Calculated properties

Task: estimate the r²SCAN+rVV10 shifted to the HSE06 gap result for C4H8B8N2 (space group C2/c).
Answer: refractive index n_b at 589 nm 1.72, n(589 nm) nearly ⊥ ab 1.73 and n (λ = 589 nm, E at 9° to a) 2.05

Task: estimate the DSH result for Cu1 Li1 Na2 O2 (space group I4/mmm).
Answer: computed band gap E_g 5.1 eV